Calculated properties

IrGe2 [Fm-3m] was studied in DFT (PBEsol), where its lowest zone-center optical phonon frequency (negative if imaginary) equals 168.3 cm^-1, its electron-phonon coupling parameter equals 0.718 and its electron mean free path at 300 K equals 5.991 nm.
monoclinic ZrSeTe [C2/m] (+1.6% strain applied along the [100] axis) was studied in rVV10, where its lowest zone-center optical phonon frequency (negative if imaginary) equals 61.77 cm^-1.
cubic MgHfIr2 [Fm-3m] was studied in r2SCAN meta-GGA, where its lowest zone-center optical phonon frequency (negative if imaginary) equals 158.1 cm^-1.
Within DFT (PBEsol), orthorhombic bismuth orthoniobate (BiNbO4) [Cmc21] (+2.25% strain applied along the [010] axis) is found to have a lowest zone-center optical phonon frequency (negative if imaginary) of -68.44 cm^-1, an average high-frequency dielectric constant of 6.520 and a mean long-wavelength refractive index of 2.554.
stannite Cu2CdGeSe4 [I-42m] (-0.8% uniaxial strain along [100]) was studied in PET-OMat-S+D3(BJ) (machine-learned potential), where its lowest zone-center optical phonon frequency (negative if imaginary) equals 34.39 cm^-1.
Within DFT (PBEsol), orthorhombic PtPd2 [Cmcm] (-4.5% strain applied along the [001] axis) is found to have a lowest zone-center optical phonon frequency (negative if imaginary) of 91.94 cm^-1.
Within HSE06 hybrid DFT, YNbO4 [P2/c] (-2.4% uniaxial strain along [100]) is found to have a lowest zone-center optical phonon frequency (negative if imaginary) of 130.4 cm^-1.
Within DFT (PBEsol), ScNaS2 [R-3m] (on the lattice of ScCuS2) is found to have a lowest zone-center optical phonon frequency (negative if imaginary) of -179.9 cm^-1, an average high-frequency dielectric constant of 5.898, a mean long-wavelength refractive index of 2.429 and a birefringence (n_e − n_o) of -0.569.
Be2Zn3CdSe2Te4 [C2] was studied in PET-OMat-S (machine-learned potential), where its lowest zone-center optical phonon frequency (negative if imaginary) equals 38.26 cm^-1.
GeSn2S5Se [P3m1] was studied in r²SCAN+D3(BJ), where its lowest zone-center optical phonon frequency (negative if imaginary) equals 22.19 cm^-1.
Within r2SCAN meta-GGA, hexagonal aluminium diboride (AlB2) [P6/mmm] (-1.2% strain applied along the [11-20] axis) is found to have a lowest zone-center optical phonon frequency (negative if imaginary) of 301.5 cm^-1.
tetragonal Pd2CuSn [P4/mmm] (same cell size and shape as Pd2AgSn) was studied in DFT (PBEsol), where its lowest zone-center optical phonon frequency (negative if imaginary) equals 63.45 cm^-1.
orthorhombic Nb11Fe [Immm] was studied in SevenNet-0 (machine-learned potential), where its lowest zone-center optical phonon frequency (negative if imaginary) equals 70.27 cm^-1.
BeSe [P4/nmm] (-0.5% uniaxial strain along [100]) was studied in PET-OMAD-S+D3(BJ) (machine-learned potential), where its lowest zone-center optical phonon frequency (negative if imaginary) equals 136.2 cm^-1.
Within PET-OMat-S (machine-learned potential), monoclinic Mg2ZnS3 [Cc] (same cell size and shape as Mg2ZnSe3) is found to have a lowest zone-center optical phonon frequency (negative if imaginary) of 81.50 cm^-1.
orthorhombic SrYAgS2Se [Cmcm] was studied in CAM-B3LYP, where its lowest zone-center optical phonon frequency (negative if imaginary) equals 32.89 cm^-1.